{"formula": "rhombohedral SbGaN2", "sg": "R3m", "xc": "DFT-PBEsol", "mean density of states in a window of roughly ±0.2 eV centred on EF [states/eV per atom]": 0.264}
{"formula": "cubic TaHf3C", "sg": "Pm-3m", "xc": "DFT-PBEsol", "mean density of states in a window of roughly ±0.2 eV centred on EF [states/eV per atom]": 0.921}
{"formula": "monoclinic Sc3Se2S2", "sg": "C2/m", "case": "(110) face, t_film = 7.0 Å", "xc": "rev-vdW-DF2", "mean density of states in a window of roughly ±0.2 eV centred on EF [states/eV per atom]": 0.374}
{"formula": "tetragonal In6AgBa", "sg": "P4/mmm", "xc": "optB88-vdW", "mean density of states in a window of roughly ±0.2 eV centred on EF [states/eV per atom]": 0.287}
{"formula": "YRhPt", "sg": "Imma", "case": "on the lattice of LaRhPt", "xc": "DFT-PBEsol", "mean density of states in a window of roughly ±0.2 eV centred on EF [states/eV per atom]": 0.880, "direction-averaged ωp [eV]": 3.998, "direction-averaged ρλ [10⁻¹⁶ Ω m²]": 11.94}
{"formula": "rhombohedral ordered Sn0.875Si0.125", "sg": "R3m", "xc": "r²SCAN+SOC", "mean density of states in a window of roughly ±0.2 eV centred on EF [states/eV per atom]": 0.041}
{"formula": "RuCuZnSn", "sg": "F-43m", "xc": "HSEsol", "mean density of states in a window of roughly ±0.2 eV centred on EF [states/eV per atom]": 0.405, "average vF [10⁵ m/s]": 7.596}
{"formula": "orthorhombic Al2CuIrAg2", "sg": "F222", "xc": "DFT-HSE06", "mean density of states in a window of roughly ±0.2 eV centred on EF [states/eV per atom]": 0.065}
{"formula": "tetragonal Al2FeMn", "sg": "P4/mmm", "xc": "r²SCAN-L", "mean density of states in a window of roughly ±0.2 eV centred on EF [states/eV per atom]": 0.655, "average vF [10⁵ m/s]": 2.860, "spin polarisation of the electronic states near the Fermi level [%]": -58.94, "largest local magnetic moment (spin contribution) [μ_B]": 2.344}
{"formula": "tetragonal ZnIr3", "sg": "I4/mmm", "case": "(100) face, t_film = 3.8 Å", "xc": "DFT-PBEsol", "mean density of states in a window of roughly ±0.2 eV centred on EF [states/eV per atom]": 0.913}
{"formula": "monoclinic BiTeSe", "sg": "C2/m", "case": "using the SbTeSe cell parameters", "xc": "rSCAN", "mean density of states in a window of roughly ±0.2 eV centred on EF [states/eV per atom]": 0.385}
{"formula": "A15-type V3Ge", "case": "+1.5% axial strain along [110] at fixed cross-section", "xc": "DFT-PBEsol", "mean density of states in a window of roughly ±0.2 eV centred on EF [states/eV per atom]": 1.531, "E_strain [meV atom⁻¹]": 1.815, "uniaxial stress (+ tensile, − compressive) [GPa]": 3.682}
{"formula": "orthorhombic Ga3NAs2", "sg": "Imm2", "xc": "r²SCAN+D4", "mean density of states in a window of roughly ±0.2 eV centred on EF [states/eV per atom]": 0.020}
{"formula": "In2GaPBi2", "sg": "I-4m2", "case": "+2.4% shear strain between [001] and [110]", "xc": "SCAN", "mean density of states in a window of roughly ±0.2 eV centred on EF [states/eV per atom]": 0.078}
{"formula": "monoclinic MnHf2Se3S3", "sg": "Cm", "case": "using the Ti2MnSe3S3 cell parameters", "xc": "DFT-HSE06", "mean density of states in a window of roughly ±0.2 eV centred on EF [states/eV per atom]": 0.067, "spin polarisation of the electronic states near the Fermi level [%]": 73.14, "largest local magnetic moment (spin contribution) [μ_B]": 3.561}
{"formula": "rhombohedral Al4Pt2Co", "sg": "R-3m", "case": "(0001) plane strained biaxially by +1.2%", "xc": "DFT-HSE06", "mean density of states in a window of roughly ±0.2 eV centred on EF [states/eV per atom]": 0.134, "E_strain [meV atom⁻¹]": 4.240, "half-trace of the in-plane stress tensor (compression negative) [GPa]": 3.826}